First-principles data

We ran r2SCAN with HSE06 band edges on a N-for-O substitution (N(O)) in Ba3Al(BO3)3 (R-3) (18f site at (0.03, 0.89, 0.13)) and found that its unpaired electrons (charge +1) is 0.00, its unpaired electrons (charge 0) is 1 and its unpaired electrons (charge -1) is 0.00.